First-principles data

crystal; symmetry; case; method; remark; lowest charge at which the defect is stable [e]
zinc-blende GaAs; F-43m; N on As's site next to Se on As's site; HSE06 hybrid DFT; "the host may rearrange around N_As–Se_As(-1); shallow levels aren't counted"; -1